With r2SCAN+rVV10, we obtain for the (100) facet of orthorhombic arsenic dioxide (AsO2) (space group Pnma) (O (out of 3 O) termination above As, 2 O (out of 3 O) and As) an energy per unit area to cleave the crystal of 62.8 meV Å⁻², a height of occupied surface states above the valence-band maximum (VBM) of 0.39 eV and a tensile surface stress τ averaged over in-plane directions of 0.0 N/m.

Calculations on cubic PdZn3K4F12 (space group Im-3m) with r2SCAN shifted to the HSE06 gap yield an energy at which direct absorption first reaches 10 per micrometre of 4.14 eV, an absorption coefficient at 589 nm from direct transitions of 0.00 per μm and an ideal solar cell efficiency for a 0.5 μm thick absorber with direct absorption only of 0.0 %.